CrWCu₈ (#10) by r2SCAN => unit cell volume 120.4 Å³, number of atoms in the cell 10
Mo₂Au (#139) by PBEsol => cell volume V 94.57 Å³, number of atoms in the cell 6
silicon carbide (#194) by rev-vdW-DF2 => unit cell volume 58.19 Å³, number of formula units Z 2, volume per atom 14.55 Å³
PrICl₂ (#11) by r2SCAN+rVV10 => volume of the conventional unit cell (8 atoms) 230.8 Å³